At the r²SCAN+rVV10 level, Mg₂HfB₆ (magnesium hafnium boride) in No. 191 shows a modulus of elasticity in shear of 145 GPa and a Young's modulus of 342 GPa.
According to r²SCAN+rVV10 with HSE06 band edges, P on Se's site in Si2Se in Cmcm has a ZPL energy for electron capture by the 0 charge state of 0.26 eV, a structural relaxation energy after a defect of charge 0 captures an electron of 0.18 eV, a mean phonon energy ħω for electron capture at q = 0 of 35 meV, a lower bound on the Huang–Rhys factor S for electron capture in charge state 0 of 5.3 and a classical ΔEb for nonradiative electron capture at charge 0 of 0.01 eV.
According to r²SCAN+U+rVV10, NiF3 in C2/m has a Vzz(Ni) of -10.9 ×10²¹ V/m², an electric field gradient asymmetry η at the nickel nucleus of 0.07, a Ni quadrupolar coupling magnitude of 42.5 MHz and a highest nuclear quadrupole resonance frequency of nickel of 21.3 MHz.
According to r²SCAN with HSE06 band edges, O vacancy in BaLu2O4 in Pnma (site 4c at 0.07 0.25 0.57) (remark: further charges may be stable) has a ZPL (h⁺ capture at q = +1) of 2.95 eV, a structural relaxation energy after a defect of charge +1 captures a hole of 0.86 eV, an average phonon energy ⟨ħω⟩ for hole trapping at a defect of charge +1 of 44 meV, a S (Huang–Rhys, lower bound) for h⁺ capture at q = +1 of 19.4, a classical barrier for nonradiative hole capture in charge state +1 of 1.28 eV and a vertical emission energy for radiative hole capture by the +1 state of 2.09 eV.
At the r²SCAN+rVV10 level, LiSrSeBr in R-3m shows a calculated monolayer bandgap Eg of 3.90 eV and a calculated monolayer direct band gap of 4.31 eV.
At the r²SCAN+rVV10 level, H2I3 in Fdd2 shows an energy width ΔE of the hyperbolic window of 3.60 eV and an average imaginary part of the interband relative permittivity (800–2500 nm) of 1.9.
At the r²SCAN+rVV10 level, C₂H₄LiNaO₅ in No. 2 shows a highest lattice vibrational frequency of 3616 cm⁻¹, a highest longitudinal-optic mode frequency at the Brillouin zone centre of 3616 cm⁻¹, a first moment of the normalized phonon density of states of 862 cm⁻¹, a Debye temperature from the mean lattice vibrational frequency of 1654 K, a largest gap in the vibrational density of states (VDOS) of 1190 cm⁻¹ and a phonon zero-point energy EZP of 160.3 meV per atom.
According to r2SCAN meta-GGA, GaAl4B3Sb8 in Cm has a ρ_calc of 4.901 g/cc, an average distance from each atom to its closest neighbor of 2.435 angstrom, a lattice constant a of 14.43 angstrom, a lattice constant b of 8.263 angstrom, a cell length c of 7.125 angstrom and a lattice parameter β (conventional cell) of 109.2 °.
At the r²SCAN+rVV10 level, La₆GeSe₂S₃ in No. 12 (remark: metallic, and in good metals electrons carry most of the heat) shows a Pugh ratio (K/G) of 1.84, a longitudinal speed of sound of 4.75 km/s, a S-wave velocity VS of 2.66 km/s, a mean sound velocity vm of 2.96 km/s, a Debye temperature θD of 294 K and a κL,min of 0.62 W/(m·K).
According to r2SCAN meta-GGA, TlReF₆ (thallium rhenium fluoride) in No. 12 has a magnetization of 0.18 T.
At the r2SCAN meta-GGA level, the (1 0 0) face of FePt intermetallic in No. 12 (17.3 Å film) shows a magnetic moment per atom of 1.78 μB per atom.
According to HSE06+BSE, KMgAsCl₆ in No. 149 has a binding energy E_bind of the lowest momentum-direct exciton of 1.099 eV, an energy of the first bright exciton of 3.418 eV and a n_BSE(589 nm) of 2.085.